Task: estimate the PBE result for GaAlS3 (space group C2/m).
Answer: mean distance from the S site to its first shell of neighbours 2.387 Å